V2Ni3Si [R-3m] / DFT (r2SCAN) / unit cell volume (hexagonal axes, Z = 3): 211.5 Å³
ordered Hf₀.₅Ti₀.₅O₂ [No. 141] / PET-OMat-S (machine-learned potential) / unit cell volume (24 atoms): 296.2 Å³
Na2IrTl [Fm-3m] / DFT (r2SCAN) / conventional cell volume: 320.8 Å³ / number of formula units Z: 4
Tl2Ba2Ca3Cu4O12 [I4/mmm] / r²SCAN+U / cell volume (46 atoms): 632.5 Å³